First-principles data

[r2SCAN+rVV10] La3P2Te in P-3m1: elastic constant C11 = 125 GPa, elastic constant C12 = 38.3 GPa, elastic constant C13 = 52.3 GPa, elastic constant C33 = 111 GPa, elastic constant C44 = 56.4 GPa, elastic constant C14 = 20.6 GPa
[r²SCAN] Cs2CdV2O6Cl2 in Cm: elastic constant C11 = 46.9 GPa, elastic constant C12 = 11.6 GPa, elastic constant C13 = 12.6 GPa, elastic constant C22 = 63.9 GPa, elastic constant C23 = 18.4 GPa, elastic constant C33 = 29.4 GPa
[r²SCAN] AlRu2LaC in Cmcm, #63: elastic constant C44 = 41.5 GPa, elastic constant C55 = 79.1 GPa, elastic constant C66 = 57.3 GPa
[r²SCAN] FeMn4V3 in P4/mmm, #123: elastic constant C11 = 165 GPa, elastic constant C12 = 26.1 GPa, elastic constant C13 = 67.0 GPa, elastic constant C33 = 193 GPa, elastic constant C44 = 81.1 GPa, elastic constant C66 = 88.6 GPa
[r2SCAN+U] HfMnY2O6 in P21/c, #14: elastic constant C11 = 273 GPa, elastic constant C12 = 125 GPa, elastic constant C13 = 103 GPa, elastic constant C22 = 328 GPa, elastic constant C23 = 130 GPa, elastic constant C33 = 154 GPa
[r²SCAN] AuTa4C3 in P63/mmc, #194: elastic constant C11 = 477 GPa, elastic constant C12 = 167 GPa, elastic constant C13 = 183 GPa, elastic constant C33 = 424 GPa, elastic constant C44 = 93.2 GPa
[r²SCAN] YMoN3 in P21/m: elastic constant C44 = 83.1 GPa, elastic constant C55 = 42.3 GPa, elastic constant C66 = 38.3 GPa, elastic constant C15 = 16.0 GPa, elastic constant C25 = -4.7 GPa, elastic constant C35 = -3.9 GPa
[r2SCAN+rVV10] SnNa2Se3 in P21/c, #14: elastic constant C11 = 27.6 GPa, elastic constant C12 = 9.2 GPa, elastic constant C13 = 11.5 GPa, elastic constant C22 = 36.2 GPa, elastic constant C23 = 12.5 GPa, elastic constant C33 = 33.8 GPa
[r²SCAN] Ga6Hf10N in P-31m, #162: elastic constant C11 = 256 GPa, elastic constant C12 = 107 GPa, elastic constant C13 = 78.9 GPa, elastic constant C33 = 212 GPa, elastic constant C44 = 79.0 GPa, elastic constant C15 = 16.8 GPa
[r²SCAN] ScPt2Ge in Cmcm: elastic constant C11 = 212 GPa, elastic constant C12 = 158 GPa, elastic constant C13 = 127 GPa, elastic constant C22 = 202 GPa, elastic constant C23 = 110 GPa, elastic constant C33 = 357 GPa
[r2SCAN+rVV10] C14H20CoN10O8 in P-1: elastic constant C45 = 1.0 GPa, elastic constant C46 = 1.4 GPa, elastic constant C56 = -2.0 GPa
[r2SCAN+rVV10] C16H16Cl2N4O6 in P-1, #2: elastic constant C44 = 10.7 GPa, elastic constant C55 = 7.6 GPa, elastic constant C66 = 5.7 GPa, elastic constant C14 = 0.2 GPa, elastic constant C15 = -3.1 GPa, elastic constant C16 = -6.3 GPa
[r²SCAN] CuHfSi2 in P4/nmm, #129: elastic constant C11 = 249 GPa, elastic constant C12 = 106 GPa, elastic constant C13 = 97.2 GPa, elastic constant C33 = 197 GPa, elastic constant C44 = 120 GPa, elastic constant C66 = 120 GPa
[r²SCAN] Y4N2SeS2 in C2/m: elastic constant C46 = -5.9 GPa
[r²SCAN] BiAg5Sc6 in Immm, #71: elastic constant C11 = 134 GPa, elastic constant C12 = 74.6 GPa, elastic constant C13 = 48.7 GPa, elastic constant C22 = 111 GPa, elastic constant C23 = 64.3 GPa, elastic constant C33 = 126 GPa
[r²SCAN] Ta2AuS4 in Imm2, #44: elastic constant C44 = 6.5 GPa, elastic constant C55 = 58.1 GPa, elastic constant C66 = 10.4 GPa
[r2SCAN+rVV10] C8H18Br4Si2 in P-1, #2: elastic constant C11 = 13.7 GPa, elastic constant C12 = 6.3 GPa, elastic constant C13 = 7.8 GPa, elastic constant C22 = 17.9 GPa, elastic constant C23 = 5.4 GPa, elastic constant C33 = 17.6 GPa
[r²SCAN] GaLa2Si3 in Imm2, #44: elastic constant C44 = 51.5 GPa, elastic constant C55 = 60.1 GPa, elastic constant C66 = 57.8 GPa
[r2SCAN+rVV10] PtGeO4 in C2/m: elastic constant C46 = -68.2 GPa
[r²SCAN] Pt7La3B2 in R-3m, #166: elastic constant C11 = 269 GPa, elastic constant C12 = 118 GPa, elastic constant C13 = 120 GPa, elastic constant C33 = 253 GPa, elastic constant C44 = 52.4 GPa, elastic constant C14 = 6.2 GPa
[r²SCAN] Cu2Ni4Sc in I4/mmm, #139: elastic constant C11 = 222 GPa, elastic constant C12 = 163 GPa, elastic constant C13 = 120 GPa, elastic constant C33 = 279 GPa, elastic constant C44 = 52.5 GPa, elastic constant C66 = 78.6 GPa
[r²SCAN] AuCu4Sc in F-43m, #216: elastic constant C11 = 215 GPa, elastic constant C12 = 111 GPa, elastic constant C44 = 56.7 GPa
[r²SCAN] GaIn2Ag2 in C2/m, #12 (remark: elastically unstable): elastic constant C44 = 10.3 GPa, elastic constant C55 = 16.2 GPa, elastic constant C66 = 4.7 GPa, elastic constant C15 = -0.4 GPa, elastic constant C25 = -2.6 GPa, elastic constant C35 = -20.3 GPa
[r²SCAN] Nb3Sc11O24 in P1, #1: elastic constant C11 = 275 GPa, elastic constant C12 = 149 GPa, elastic constant C13 = 146 GPa, elastic constant C22 = 233 GPa, elastic constant C23 = 137 GPa, elastic constant C33 = 284 GPa